{"formula": "amorphous Si40N40O20", "case": "silicon on the oxygen site", "xc": "HSE06 hybrid DFT", "remark": "this method missed its lab check in oxides; a learned potential made the glass", "standard deviation over sites of the vertical charge transition level above the VBM, charge +2 to +1 [eV]": 0.72, "standard deviation over sites of the vertical charge transition level above the VBM, charge +1 to +2 [eV]": 0.66, "standard deviation over sites of the vertical charge transition level above the VBM, charge +1 to 0 [eV]": 0.64, "standard deviation over sites of the vertical charge transition level above the VBM, charge 0 to +1 [eV]": 0.77, "standard deviation over sites of the vertical charge transition level above the VBM, charge -1 to 0 [eV]": 0.47, "standard deviation over sites of the vertical charge transition level above the VBM, charge -1 to -2 [eV]": 0.47}
{"formula": "amorphous O62.5Al25Si12.5", "case": "lanthanum at the aluminum position", "xc": "HSE06 hybrid DFT", "remark": "this method missed its lab check; a learned potential made the glass; HSE06 spreads holes too much in silica", "standard deviation over sites of the vertical charge transition level above the VBM, charge +1 to 0 [eV]": 0.53}
{"formula": "amorphous O62.5Al25Hf12.5", "case": "zirconium at the aluminum position", "xc": "HSE06 hybrid DFT", "remark": "this method missed its lab check; a learned potential made the glass; only 3 of 6 sites gave a value", "standard deviation over sites of the vertical charge transition level above the VBM, charge +1 to 0 [eV]": 0.21}
{"formula": "amorphous Ga2O3", "case": "P on O's site", "xc": "HSE06 hybrid DFT", "remark": "this method missed its lab check; a learned potential made the glass", "standard deviation over sites of the vertical charge transition level above the VBM, charge 0 to +1 [eV]": 0.52, "standard deviation over sites of the vertical charge transition level above the VBM, charge -1 to 0 [eV]": 0.11}
{"formula": "amorphous O45.45Si36.36N18.18", "case": "lithium at an interstitial site", "xc": "HSE06 hybrid DFT", "remark": "this method missed its lab check in oxides; a learned potential made the glass; HSE06 spreads holes too much in silica; only 3 of 6 sites gave a value", "standard deviation over sites of the vertical charge transition level above the VBM, charge 0 to +1 [eV]": 1.02}